## LaAgF4 [P4/mmm], holes
r2SCAN + SOC results
remark: The holes are so heavy that they may hop rather than move in bands, which the calculation assumes
Seebeck coefficient at 300 K (doping 1e+18 per cm³): 813 μV/K
Seebeck coefficient at 300 K (doping 1e+19 per cm³): 615 μV/K
Seebeck coefficient at 300 K (doping 1e+20 per cm³): 417 μV/K
Seebeck coefficient at 300 K (doping 1e+21 per cm³): 223 μV/K

## La5Pb3P [P63/mcm], holes
r2SCAN + SOC results
remark: The undoped crystal's own electrons and holes change the coefficient by 10 μV/K or more up to 10²⁰ per cm³ at 300 K, up to 10²¹ at 600 K and up to 10²¹ at 900 K, and the second set's often at heavier doping and lower temperature too. Those values, of which some even have their sign reversed, hang on the gap, and on giving electrons and holes the same relaxation time. r2SCAN can close a real gap. HSE06 gives these bands no gap
Seebeck coefficient at 300 K (doping 1e+18 per cm³): -42 μV/K
Seebeck coefficient at 300 K (doping 1e+19 per cm³): -32 μV/K
Seebeck coefficient at 300 K (doping 1e+20 per cm³): 58 μV/K
Seebeck coefficient at 300 K (doping 1e+21 per cm³): 28 μV/K

## DyAuGe [P63mc], holes
DFT-HSE06 results
Seebeck coefficient at 300 K (doping 1e+18 per cm³): -24 μV/K
Seebeck coefficient at 300 K (doping 1e+19 per cm³): -23 μV/K
Seebeck coefficient at 300 K (doping 1e+20 per cm³): -8 μV/K

## thallium indium disulfide-III, n-type carriers
HSE06 + SOC results
Seebeck coefficient at 300 K (doping 1e+18 per cm³): -409 μV/K
Seebeck coefficient at 300 K (doping 1e+19 per cm³): -218 μV/K
Seebeck coefficient at 300 K (doping 1e+20 per cm³): -71 μV/K

## K2SnAs2S6 [P-3], electrons
HSE06 + SOC results
Seebeck coefficient at 300 K (doping 1e+18 per cm³): -402 μV/K
Seebeck coefficient at 300 K (doping 1e+19 per cm³): -212 μV/K
Seebeck coefficient at 300 K (doping 1e+20 per cm³): -70 μV/K

## Cu<sub>2</sub>HgSiS<sub>4</sub> [I-42m, tetragonal], n-type carriers
r2SCAN + SOC results
remark: The undoped crystal's own electrons and holes change the coefficient by 10 μV/K or more up to 10¹⁸ per cm³ at 900 K, and the second set's often at heavier doping and lower temperature too. Those values hang on the gap, and on giving electrons and holes the same relaxation time. r2SCAN usually makes a gap too narrow. HSE06 gives these bands a gap of 1.56 eV
Seebeck coefficient at 300 K (doping 1e+18 per cm³): -285 μV/K
Seebeck coefficient at 300 K (doping 1e+19 per cm³): -118 μV/K
Seebeck coefficient at 300 K (doping 1e+20 per cm³): -42 μV/K

## Sr<sub>2</sub>Sb<sub>2</sub>O<sub>2</sub>Se<sub>3</sub> [C2/m, monoclinic], p-type carriers
HSE06 + SOC results
Seebeck coefficient at 300 K (doping 1e+18 per cm³): 408 μV/K
Seebeck coefficient at 300 K (doping 1e+19 per cm³): 218 μV/K
Seebeck coefficient at 300 K (doping 1e+20 per cm³): 83 μV/K
Seebeck coefficient at 300 K (doping 1e+21 per cm³): 31 μV/K

## SrIrP [P2<sub>1</sub>3, cubic], n-type carriers
r2SCAN + SOC results
remark: The undoped crystal's own electrons and holes change the coefficient by 10 μV/K or more up to 10²¹ per cm³ at 300 K, up to 10²¹ at 600 K and up to 10²¹ at 900 K, and the second set's often at heavier doping and lower temperature too. Those values, of which some even have their sign reversed, hang on the overlap, and on giving electrons and holes the same relaxation time. r2SCAN can close a real gap. HSE06 gives these bands no gap
Seebeck coefficient at 300 K (doping 1e+18 per cm³): 3 μV/K
Seebeck coefficient at 300 K (doping 1e+19 per cm³): 3 μV/K
Seebeck coefficient at 300 K (doping 1e+20 per cm³): 3 μV/K
Seebeck coefficient at 300 K (doping 1e+21 per cm³): 3 μV/K

## ZnAl<sub>2</sub>GeN<sub>4</sub> [I-42m, tetragonal], n-type carriers
r2SCAN + SOC results
Seebeck coefficient at 300 K (doping 1e+18 per cm³): -329 μV/K
Seebeck coefficient at 300 K (doping 1e+19 per cm³): -148 μV/K
Seebeck coefficient at 300 K (doping 1e+20 per cm³): -40 μV/K

## KH3PO3F [P21/c], electrons
HSE06 + SOC results
Seebeck coefficient at 300 K (doping 1e+18 per cm³): -645 μV/K
Seebeck coefficient at 300 K (doping 1e+19 per cm³): -447 μV/K
Seebeck coefficient at 300 K (doping 1e+20 per cm³): -250 μV/K
Seebeck coefficient at 300 K (doping 1e+21 per cm³): -80 μV/K

## rhombohedral germanium telluride, p-type carriers
r2SCAN + SOC results
remark: The undoped crystal's own electrons and holes change the coefficient by 10 μV/K or more up to 10¹⁸ per cm³ at 600 K and up to 10¹⁹ at 900 K, and the second set's often at heavier doping and lower temperature too. Those values hang on the gap, and on giving electrons and holes the same relaxation time. r2SCAN usually makes a gap too narrow. HSE06 gives these bands a gap of 0.61 eV
Seebeck coefficient at 300 K (doping 1e+18 per cm³): 469 μV/K
Seebeck coefficient at 300 K (doping 1e+19 per cm³): 274 μV/K
Seebeck coefficient at 300 K (doping 1e+20 per cm³): 115 μV/K
Seebeck coefficient at 300 K (doping 1e+21 per cm³): 37 μV/K

## Sb3O4F [P21/c], electrons
r2SCAN + SOC results
Seebeck coefficient at 300 K (doping 1e+18 per cm³): -589 μV/K
Seebeck coefficient at 300 K (doping 1e+19 per cm³): -391 μV/K
Seebeck coefficient at 300 K (doping 1e+20 per cm³): -197 μV/K
Seebeck coefficient at 300 K (doping 1e+21 per cm³): -51 μV/K